crystal, symmetry, system, theory, result
SrMgPt2Zn2, P-3m1, -, r2SCAN, reflectance (450 nm) 52 %; reflectance (550 nm) 63 %; reflectance (633 nm) 57 %; reflectance (650 nm) 59 %
Ni7SbP2, I4/mmm, -, r2SCAN, field gradient Vzz (Sb) 0.74 ×10²¹ V/m²; field gradient's asymmetry (Sb) 0.00; quadrupole coupling size (Sb) 9.77 MHz; highest NQR line (Sb) 2.93 MHz; field gradient Vzz (P) 1.40 ×10²¹ V/m²; field gradient's asymmetry (P) 0.00
Y2O2Se, P-3m1, -, r2SCAN, "electrons per atom (filled shells, Y 4d) 1.4; band centre from the valence band top (filled shells, Y 4d) -3.43 eV; electrons per atom (filled shells, O 2p) 4.9; band centre from the valence band top (filled shells, O 2p) -3.36 eV; electrons per atom (filled shells, Se 4p) 4.8; band centre from the valence band top (filled shells, Se 4p) -1.84 eV"
Sc2GeS, P6_3/mmc, -, r2SCAN, density 4.083 g/cm³; mean distance to the nearest neighbour 2.691 Å; lattice constant a 3.764 Å; lattice constant c 12.90 Å; mean distance from the S site to its 6 nearest neighbours 2.738 Å
RhIrS3, R-3, "temperature: 600, bands: hse06, carriers: holes, doping: 19", perturbation theory (r2SCAN), "electronic permittivity, as AMSET was given it 18.4"
AgGaSe2, P-4m2, -, r2SCAN, lowest optical phonon at the zone centre (negative if imaginary) 36.61 cm⁻¹
Cu2SiTe3, Cmc2_1, "temperature: 900, bands: hse06, carriers: holes, doping: 19", "AMSET without the carriers' screening of phonons (r2SCAN's bands fitted to HSE06's, with spin-orbit coupling)", Seebeck coefficient with 10¹⁹ holes per cm³ at 900 K by AMSET 409 μV/K; peak power factor with holes at 900 K by AMSET 40.6 μW/(cm K²); peak power factor with holes at 900 K by AMSET along the best axis 55.9 μW/(cm K²); ratio of the best axis's peak power factor with holes at 900 K by AMSET to the worst axis's at that doping 4.1
bismuth arsenate, I4_1/a, "(101)-oriented surface, top layer Bi, then O, from the bulk band edges", HSE06, surface electron affinity 2.71 eV
BaSrRhCu, R3m, -, r2SCAN+rVV10, colour CIELAB (L*) 73; colour CIELAB (a*) 2; colour CIELAB (b*) -3; colour CIELAB (C*) 4
antiperovskite Mn3ZnN, Pm-3m, -, r2SCAN, field gradient Vzz (Mn) -6.51 ×10²¹ V/m²; field gradient's asymmetry (Mn) 0.01; quadrupole coupling size (Mn) 51.9 MHz; highest NQR line (Mn) 15.6 MHz; field gradient Vzz (Zn) 0.30 ×10²¹ V/m²; field gradient's asymmetry (Zn) 0.00
V4CrPt5, P4/mmm, -, r2SCAN, states at the Fermi level 0.61 per eV per atom
NiAs-type nickel bismuthide, -, -, PBEsol + SOC, plasma energy 5.7 eV; root mean square Fermi speed 0.57 ×10⁶ m/s; coupling weighted logarithmic mean phonon energy 12 meV; coupling weighted root mean square phonon energy 14 meV; lambda times mean square phonon energy 73 meV²; phonon energy below which half of lambda lies 12 meV